DFT results

compound	symmetry	method	width of the hyperbolic region [eV]	average interband ε₂ between 800 and 2500 nm
tetragonal GaNi₉Zr₂	P4/mmm	r2SCAN	0.00	38
LaPt2SnSi	P4/nmm	r2SCAN	0.00	25
tetragonal Ru₃W	I4/mmm	r2SCAN	0.00	79
YCu2Zn2	P4/nmm	r2SCAN	0.00	37